DFT results

strained cells' levels (r2SCAN, without spin-orbit coupling) predicts that MgSnSb2 [I-42d] (temperature: 600, bands: hse06, carriers: holes, doping: 19) has a hole deformation potential Ξ_h of 1.8 eV.
strained cells' levels (r2SCAN, without spin-orbit coupling) predicts that tetragonal Br₅Ca₄Sb [I4₁/amd] (temperature: 300, bands: hse06, carriers: holes, doping: 19) has a hole deformation potential Ξ_h of 0.7 eV.
strained cells' levels (r2SCAN, without spin-orbit coupling) predicts that tetragonal AlAuCuGaTe₄ [I4̄] (temperature: 600, bands: hse06, carriers: holes, doping: 19) has a hole deformation potential Ξ_h of 1.8 eV.
strained cells' levels (r2SCAN, without spin-orbit coupling) gives rhombohedral Bi₂GeTe₄ [R3̄m] (temperature: 600, bands: hse06, carriers: holes, doping: 19) a hole deformation potential Ξ_h of 4.7 eV.
strained cells' levels (r2SCAN, without spin-orbit coupling) predicts that ZnInON [Pca21] has a hole deformation potential Ξ_h of 0.9 eV.
strained cells' levels (r2SCAN, without spin-orbit coupling) gives CaPb4Se5 [I4/m] (temperature: 600, bands: hse06, carriers: holes, doping: 19) a hole deformation potential Ξ_h of 2.1 eV.
strained cells' levels (r2SCAN, without spin-orbit coupling) predicts that orthorhombic stannous telluride (SnTe) [Pnma] (temperature: 300, bands: hse06, carriers: holes, doping: 19) has a hole deformation potential Ξ_h of 3.1 eV.
strained cells' levels (r2SCAN, without spin-orbit coupling) gives rhombohedral BiGeTe₃ [R3̄] (temperature: 900, bands: hse06, carriers: holes, doping: 19) a hole deformation potential Ξ_h of 3.0 eV.